First-principles data

Calculations on beta-SrCN2 with GGA-PBE yield a volume of the unit cell (hexagonal axes) of 211.1 Å³ and a number of formula units Z of 3.

With MACE-MPA-0 (machine-learned potential), we obtain for SrCa2Hg3 [P-3m1] a volume of the conventional unit cell (6 atoms) of 176.5 Å³.

Calculations on hexagonal Mo3C2Si [P6_3/mmc] with SevenNet-l3i5 (machine-learned potential) yield a unit cell volume of 145.3 Å³, a number of formula units Z of 2 and a volume per atom of 12.10 Å³.

Calculations on Nb6GaC4 [Cmcm] with r2SCAN meta-GGA yield a unit cell volume (44 atoms) of 571.1 Å³ and a volume per atom of 12.98 Å³.

With GGA-PBEsol, we obtain for Mn3Ge [Pm-3m] a volume of the conventional unit cell of 46.40 Å³, a number of atoms in the cell of 4 and a volume per atom of 11.60 Å³.

Calculations on trigonal Sn11C [P3m1] with r2SCAN meta-GGA yield a conventional cell volume of 385.5 Å³ and a number of atoms in the cell of 12.

With PET-OMat-S (machine-learned potential), we obtain for tetragonal V3AuCu [I4mm] a volume of the conventional unit cell (Z = 2) of 139.9 Å³ and a volume per atom of 13.99 Å³.

With r2SCAN+rVV10, we obtain for Rb3HSe [Pm-3m] a unit-cell volume (5 atoms) of 153.7 Å³ and a volume per atom of 30.73 Å³.

Calculations on Os7Ga12Al12 [Pm-3] with r2SCAN meta-GGA yield a unit cell volume (Z = 1) of 474.9 Å³.

With WC, we obtain for Cu3Ti [Fm-3m] a unit cell volume (Z = 4) of 197.8 Å³.

Calculations on rhombohedral BiCoO3 [R3c] with GGA-PBEsol yield a cell volume V (hexagonal axes, Z = 6) of 325.6 Å³.

With r2SCAN meta-GGA, we obtain for tetragonal K2ZrWO6 [P4/mmm] a unit cell volume of 133.2 Å³, a number of formula units Z of 1 and a volume per atom of 13.32 Å³.